Simulation summary

We ran r²SCAN with HSE06 band edges on Gd on Sr's site in Sr5V3O12F (P63/m) (site 6h at 0.01 0.25 0.25) (remark: further charges may be stable) and found that its zero phonon line (hole capture at charge 0) is 4.58 eV, its relaxation energy (hole capture at charge 0) is 0.57 eV, its mean phonon energy (hole capture at charge 0) is 81 meV and its emission peak if radiative (hole capture at charge 0) is 4.00 eV.

When a magnesium-for-gallium substitution in Ga₅As₃S₃ (Pmm2, #25) (Wyckoff site 2g, x = 0, y = 0.35, z = 0.03) is calculated with r²SCAN with HSE06 band edges (remark: further charges may be stable), the zero phonon line (electron capture at charge 0) is 1.22 eV, the relaxation energy (electron capture at charge 0) is 0.57 eV, the mean phonon energy (electron capture at charge 0) is 30 meV, the lower bound on the Huang Rhys factor (electron capture at charge 0) is 19.3, the classical barrier to nonradiative capture (electron capture at charge 0) is 0.18 eV and the emission peak if radiative (electron capture at charge 0) is 0.65 eV.

When a silicon-on-nitrogen antisite defect in YSi₃N₅ (P2₁2₁2₁, #19) (site 4a: 0.18 0.7 0.7) is calculated with r²SCAN with HSE06 band edges (remark: further charges may be stable), the zero phonon line (hole capture at charge -1) is 2.72 eV, the relaxation energy (hole capture at charge -1) is 0.70 eV, the mean phonon energy (hole capture at charge -1) is 62 meV, the emission peak if radiative (hole capture at charge -1) is 2.02 eV and the emission width at 300 K (hole capture at charge -1) is 0.54 eV.

When a silicon self-interstitial in tetragonal SiS₂ (I4̄2d, #122) is calculated with r²SCAN with HSE06 band edges, the zero phonon line (hole capture at charge +1) is 2.21 eV and the relaxation energy (hole capture at charge +1) is 1.63 eV.

We ran r²SCAN with HSE06 band edges on a nitrogen-for-oxygen substitution in rhombohedral AlLaO₃ (remark: further charges may be stable) and found that its zero phonon line (electron capture at charge 0) is 3.27 eV, its relaxation energy (electron capture at charge 0) is 0.99 eV, its mean phonon energy (electron capture at charge 0) is 62 meV, its lower bound on the Huang Rhys factor (electron capture at charge 0) is 16.0, its classical barrier to nonradiative capture (electron capture at charge 0) is 1.31 eV and its emission peak if radiative (electron capture at charge 0) is 2.28 eV.

We ran r²SCAN with HSE06 band edges on C on O's site in Ba3Nb2O2(PO4)4 (P-1) (site 2i at 0.05 0.19 0.22) (remark: further charges may be stable) and found that its zero phonon line (electron capture at charge +4) is 2.69 eV, its relaxation energy (electron capture at charge +4) is 1.05 eV and its emission peak if radiative (electron capture at charge +4) is 1.64 eV.

We ran r²SCAN with HSE06 band edges on a scandium self-interstitial in Nb₃Sc₁₁O₂₄ (P1, #1) and found that its zero phonon line (hole capture at charge +2) is 3.38 eV, its relaxation energy (hole capture at charge +2) is 0.98 eV, its mean phonon energy (hole capture at charge +2) is 74 meV, its lower bound on the Huang Rhys factor (hole capture at charge +2) is 13.3 and its emission peak if radiative (hole capture at charge +2) is 2.40 eV.

When a manganese-for-lithium substitution in Nb₇TaLi₈O₂₄ (R3, #146) (site 3a: 0 0 0.5) is calculated with r²SCAN with HSE06 band edges (remark: further charges may be stable), the zero phonon line (hole capture at charge +2) is 2.80 eV, the relaxation energy (hole capture at charge +2) is 1.25 eV, the mean phonon energy (hole capture at charge +2) is 59 meV, the lower bound on the Huang Rhys factor (hole capture at charge +2) is 21.0, the classical barrier to nonradiative capture (hole capture at charge +2) is 0.48 eV and the emission peak if radiative (hole capture at charge +2) is 1.55 eV.

When a silver vacancy defect in AgBi₃O₁₀P₂ (P1, #1) is calculated with r²SCAN with HSE06 band edges (remark: further charges may be stable), the zero phonon line (electron capture at charge 0) is 2.56 eV, the relaxation energy (electron capture at charge 0) is 1.06 eV, the mean phonon energy (electron capture at charge 0) is 55 meV, the classical barrier to nonradiative capture (electron capture at charge 0) is 0.53 eV, the emission peak if radiative (electron capture at charge 0) is 1.50 eV and the emission width at 300 K (electron capture at charge 0) is 0.64 eV.

When Te on Br's site in Cu3P4S3Br3 (Pnma) (site 8d at 0.2 0.05 0.84) is calculated with r²SCAN with HSE06 band edges, the zero phonon line (hole capture at charge -1) is 1.41 eV, the relaxation energy (hole capture at charge -1) is 0.19 eV, the mean phonon energy (hole capture at charge -1) is 28 meV, the lower bound on the Huang Rhys factor (hole capture at charge -1) is 6.7, the classical barrier to nonradiative capture (hole capture at charge -1) is 1.96 eV and the emission peak if radiative (hole capture at charge -1) is 1.22 eV.

We ran r²SCAN with HSE06 band edges on Zn on Cu's site in Cu2MoO4 (Fddd) (remark: further charges may be stable) and found that its zero phonon line (hole capture at charge -1) is 1.52 eV, its relaxation energy (hole capture at charge -1) is 0.41 eV, its mean phonon energy (hole capture at charge -1) is 39 meV, its classical barrier to nonradiative capture (hole capture at charge -1) is 0.75 eV, its emission peak if radiative (hole capture at charge -1) is 1.11 eV and its emission width at 300 K (hole capture at charge -1) is 0.37 eV.

When a potassium-for-barium substitution in TaInBa₂O₆ (Fm3̄m, #225) is calculated with r²SCAN with HSE06 band edges, the zero phonon line (electron capture at charge 0) is 5.25 eV, the relaxation energy (electron capture at charge 0) is 1.03 eV, the mean phonon energy (electron capture at charge 0) is 48 meV, the lower bound on the Huang Rhys factor (electron capture at charge 0) is 21.6, the classical barrier to nonradiative capture (electron capture at charge 0) is 4.33 eV and the emission peak if radiative (electron capture at charge 0) is 4.22 eV.